La$_{2}$Ga$_{6}$Al in P$\bar{3}$m1, #164, boron interstitial by r²SCAN -> interstitial boron binding energy -1.50 eV, lattice volume expansion due to a single boron interstitial 12.8 Å³, change in total magnetic moment of the cell on adding one B atom 0.00 Bohr magnetons